First-principles data

With r2SCAN+rVV10, we obtain for disodium tetraselenide (NaSe$_2$) [I$\bar{4}$2d] a bulk over shear modulus of 2.37, a longitudinal sound speed of 3.04 km/s, a transverse sound speed of 1.58 km/s, a mean sound speed of 1.77 km/s, a Debye temperature of 178 K and a minimum lattice thermal conductivity of 0.40 W/(m K).
With r²SCAN, we obtain for fcc actinium (remark: metallic, and in good metals electrons carry most of the heat) a bulk over shear modulus of 2.05, a longitudinal sound speed of 2.12 km/s, a transverse sound speed of 1.15 km/s, a mean sound speed of 1.29 km/s, a Debye temperature of 107 K and a minimum lattice thermal conductivity of 0.19 W/(m K).
Calculations on Y2Ni3RhAs4 [P-4m2] with r²SCAN (remark: metallic, and in good metals electrons carry most of the heat) yield a bulk over shear modulus of 3.12, a longitudinal sound speed of 5.06 km/s, a transverse sound speed of 2.40 km/s, a mean sound speed of 2.70 km/s, a Debye temperature of 317 K and a minimum lattice thermal conductivity of 0.85 W/(m K).
With r²SCAN, we obtain for Mn$_2$Zr$_3$S$_8$ [C2/m] a bulk over shear modulus of 2.10, a longitudinal sound speed of 5.05 km/s, a transverse sound speed of 2.73 km/s, a mean sound speed of 3.04 km/s, a Debye temperature of 325 K and a minimum lattice thermal conductivity of 0.75 W/(m K).
With r²SCAN, we obtain for Ni2Zn2Ga [C2/m] (remark: metallic, and in good metals electrons carry most of the heat) a bulk over shear modulus of 3.03, a longitudinal sound speed of 5.01 km/s, a transverse sound speed of 2.40 km/s, a mean sound speed of 2.70 km/s, a Debye temperature of 348 K and a minimum lattice thermal conductivity of 1.0 W/(m K).
Calculations on TiIrZnAl [F$\bar{4}$3m] with r²SCAN yield a bulk over shear modulus of 3.37, a longitudinal sound speed of 5.17 km/s, a transverse sound speed of 2.38 km/s, a mean sound speed of 2.68 km/s, a Debye temperature of 329 K and a minimum lattice thermal conductivity of 0.94 W/(m K).
With r²SCAN, we obtain for PdAu$_2$Sn$_4$ [R$\bar{3}$m] (remark: metallic, and in good metals electrons carry most of the heat) a bulk over shear modulus of 5.09, a longitudinal sound speed of 3.26 km/s, a transverse sound speed of 1.29 km/s, a mean sound speed of 1.46 km/s, a Debye temperature of 153 K and a minimum lattice thermal conductivity of 0.40 W/(m K).
With r²SCAN, we obtain for FePd$_6$Ga [P4/mmm] (remark: metallic, and in good metals electrons carry most of the heat) a bulk over shear modulus of 3.45, a longitudinal sound speed of 4.79 km/s, a transverse sound speed of 2.19 km/s, a mean sound speed of 2.47 km/s, a Debye temperature of 301 K and a minimum lattice thermal conductivity of 0.86 W/(m K).
With r2SCAN+rVV10, we obtain for ordered W$_{0.25}$Mo$_{0.75}$Se$_2$ [P$\bar{6}$m2] a bulk over shear modulus of 1.42, a longitudinal sound speed of 3.64 km/s, a transverse sound speed of 2.19 km/s, a mean sound speed of 2.43 km/s, a Debye temperature of 263 K and a minimum lattice thermal conductivity of 0.59 W/(m K).
With r²SCAN, we obtain for calcium copper selenite (CaCu(SeO$_3$)$_2$) [C2/c] a bulk over shear modulus of 2.12, a longitudinal sound speed of 4.72 km/s, a transverse sound speed of 2.54 km/s, a mean sound speed of 2.84 km/s, a Debye temperature of 349 K and a minimum lattice thermal conductivity of 0.93 W/(m K).
With r2SCAN+U, we obtain for Ni$_2$GaO$_2$(BO$_3$) ludwigite a bulk over shear modulus of 2.28, a longitudinal sound speed of 7.53 km/s, a transverse sound speed of 3.96 km/s, a mean sound speed of 4.43 km/s, a Debye temperature of 628 K and a minimum lattice thermal conductivity of 1.9 W/(m K).
Calculations on ordered Ge$_{0.1875}$Si$_{0.8125}$ [P1] with r²SCAN yield a bulk over shear modulus of 1.38, a longitudinal sound speed of 7.85 km/s, a transverse sound speed of 4.76 km/s, a mean sound speed of 5.27 km/s, a Debye temperature of 572 K and a minimum lattice thermal conductivity of 1.3 W/(m K).
With r2SCAN+rVV10, we obtain for CsCeCdSe$_3$ [Cmcm] a bulk over shear modulus of 1.60, a longitudinal sound speed of 2.92 km/s, a transverse sound speed of 1.71 km/s, a mean sound speed of 1.89 km/s, a Debye temperature of 176 K and a minimum lattice thermal conductivity of 0.34 W/(m K).
Calculations on Sr$_2$IrPtIn$_4$ [Amm2] with r²SCAN (remark: metallic, and in good metals electrons carry most of the heat) yield a bulk over shear modulus of 1.97, a longitudinal sound speed of 3.41 km/s, a transverse sound speed of 1.88 km/s, a mean sound speed of 2.09 km/s, a Debye temperature of 215 K and a minimum lattice thermal conductivity of 0.47 W/(m K).
With r2SCAN+U, we obtain for Zn$_2$MnTeO$_6$ [C2/c] a bulk over shear modulus of 2.89, a longitudinal sound speed of 6.12 km/s, a transverse sound speed of 2.98 km/s, a mean sound speed of 3.35 km/s, a Debye temperature of 437 K and a minimum lattice thermal conductivity of 1.3 W/(m K).
With r²SCAN, we obtain for LuRhO3 [Pnma] a bulk over shear modulus of 2.75, a longitudinal sound speed of 5.66 km/s, a transverse sound speed of 2.80 km/s, a mean sound speed of 3.14 km/s, a Debye temperature of 420 K and a minimum lattice thermal conductivity of 1.3 W/(m K).
With r2SCAN+U, we obtain for SrNiCr$_2$O$_8$ [R$\bar{3}$] a bulk over shear modulus of 1.72, a longitudinal sound speed of 5.10 km/s, a transverse sound speed of 2.92 km/s, a mean sound speed of 3.24 km/s, a Debye temperature of 418 K and a minimum lattice thermal conductivity of 1.1 W/(m K).
With r²SCAN, we obtain for Dion–Jacobson CsNdTa$_2$O$_7$ [P4/mmm] a bulk over shear modulus of 1.74, a longitudinal sound speed of 4.56 km/s, a transverse sound speed of 2.60 km/s, a mean sound speed of 2.89 km/s, a Debye temperature of 345 K and a minimum lattice thermal conductivity of 0.87 W/(m K).
With r²SCAN, we obtain for Pd$_2$ZnAl [P4/mmm] (remark: metallic, and in good metals electrons carry most of the heat) a bulk over shear modulus of 3.84, a longitudinal sound speed of 4.94 km/s, a transverse sound speed of 2.17 km/s, a mean sound speed of 2.45 km/s, a Debye temperature of 303 K and a minimum lattice thermal conductivity of 0.89 W/(m K).
Calculations on KHgF3 [Pm-3m] with r²SCAN yield a bulk over shear modulus of 4.42, a longitudinal sound speed of 3.83 km/s, a transverse sound speed of 1.60 km/s, a mean sound speed of 1.81 km/s, a Debye temperature of 204 K and a minimum lattice thermal conductivity of 0.56 W/(m K).
With r²SCAN, we obtain for PtInBi [F$\bar{4}$3m] (remark: metallic, and in good metals electrons carry most of the heat) a bulk over shear modulus of 4.34, a longitudinal sound speed of 3.24 km/s, a transverse sound speed of 1.36 km/s, a mean sound speed of 1.54 km/s, a Debye temperature of 159 K and a minimum lattice thermal conductivity of 0.40 W/(m K).
With r²SCAN, we obtain for Ti$_4$V$_4$Mo$_3$ [C2/m] (remark: metallic, and in good metals electrons carry most of the heat) a bulk over shear modulus of 2.89, a longitudinal sound speed of 5.68 km/s, a transverse sound speed of 2.76 km/s, a mean sound speed of 3.11 km/s, a Debye temperature of 373 K and a minimum lattice thermal conductivity of 1.0 W/(m K).
Calculations on Ca$_2$Ni$_3$PdP$_4$ [P$\bar{4}$m2] with r²SCAN (remark: metallic, and in good metals electrons carry most of the heat) yield a bulk over shear modulus of 2.38, a longitudinal sound speed of 6.02 km/s, a transverse sound speed of 3.12 km/s, a mean sound speed of 3.50 km/s, a Debye temperature of 423 K and a minimum lattice thermal conductivity of 1.1 W/(m K).
Calculations on Ag$_2$SbTe$_5$ [P$\bar{1}$] with r2SCAN+rVV10 (remark: metallic, and in good metals electrons carry most of the heat) yield a bulk over shear modulus of 3.90, a longitudinal sound speed of 3.26 km/s, a transverse sound speed of 1.42 km/s, a mean sound speed of 1.61 km/s, a Debye temperature of 156 K and a minimum lattice thermal conductivity of 0.36 W/(m K).